Simulation summary

crystal & space group & case & theory & result \\
\hline
B-Ta$_{2}$O$_{5}$ & C2/c & Cr substitutional on Ta, at the defect's most favorable μ limit & r2SCAN with HSE06 band edges & formation energy E$_{f}$ of the defect with charge +1 for a Fermi level at the top of the valence band 0.05 eV; formation energy E$_{f}$ of the defect with charge 0 for a Fermi level at the top of the valence band 1.64 eV; formation energy E$_{f}$ of the defect with charge -1 for a Fermi level at the top of the valence band 3.68 eV; formation energy E$_{f}$ of the defect with charge -2 for a Fermi level at the top of the valence band 5.94 eV \\
Gd$_{2}$MoO$_{6}$ & I$\bar{4}$2m & at 16 GPa & HSE06 & net spin moment 1.56 μB per atom \\
HfZrN$_{2}$ & P6$_{3}$/mmc & - & PET-OMat-S (machine-learned potential) & wavenumber of the lowest-lying optical phonon at the Brillouin zone centre (negative if imaginary) 80.71 cm^-1 \\
ZnInAlS$_{4}$ & R3m & - & HSE06 & calculated smallest direct band-gap energy E$_{g}$,dir 1.72 eV \\
Y$_{3}$CrC$_{3}$ & Cmcm & - & r2SCAN & Curie transition temperature 64 K; molecular-field ordering temperature 83 K; asymptotic Curie temperature 82 K; energy span of the magnon dispersion 253 meV \\
LaCu$_{6}$P$_{2}$ & P4/mmm & - & r2SCAN & intraband plasma frequency 5.09 eV; rms band velocity at the Fermi level 6.18 ×10⁵ m/s; electrical resistivity times electron MFP 12.9 ×10⁻¹⁶ Ω m²; smallest intraband plasma frequency 4.60 eV; maximum Drude plasma frequency 5.94 eV; resistivity × MFP along the best axis 10.3 ×10⁻¹⁶ Ω m² \\
HfZrTiPd4As4 & Pm & - & r2SCAN & vibrational contribution to the free energy at 50 K 28 meV atom⁻¹; vibrational contribution to the free energy at 100 K 24 meV atom⁻¹; vibrational contribution to the free energy at 200 K 4 meV atom⁻¹; vibrational contribution to the free energy at 298 K -27 meV atom⁻¹; vibrational contribution to the free energy at 600 K -166 meV atom⁻¹; vibrational contribution to the free energy at 1000 K -409 meV atom⁻¹ \\
HfW$_{2}$N & P4/nmm & cell parameters taken from HfTa$_{2}$N & PBEsol & density of states within about 0.2 eV of the Fermi energy 0.557 states/eV per atom; Hill shear modulus 111.3 GPa; Young's modulus (Voigt–Reuss–Hill average) 282.8 GPa; elastic stiffness coefficient c$_{11}$ 359.2 GPa; elastic stiffness coefficient c$_{12}$ 116.3 GPa; elastic stiffness coefficient c$_{13}$ 132.8 GPa \\